Calculated properties

Electrons in PdB2O4 (I-42d) was studied in r²SCAN with spin–orbit coupling (remark: The undoped crystal's own electrons and holes change the coefficient by 10 μV/K or more up to 10¹⁸ per cm³ at 900 K, and the second set's often at heavier doping and lower temperature too. Those values hang on the gap, and on giving electrons and holes the same relaxation time. r2SCAN usually makes a gap too narrow. HSE06 gives these bands a gap of 2.92 eV), where its 300 K Seebeck coefficient when doped to 1e+18 carriers per cubic centimeter equals -544 uV/K, its 300 K Seebeck coefficient when doped to 1e+19 carriers per cubic centimeter equals -347 uV/K, its 300 K Seebeck coefficient when doped to 1e+20 carriers per cubic centimeter equals -165 uV/K and its 300 K Seebeck coefficient when doped to 1e+21 carriers per cubic centimeter equals -53 uV/K.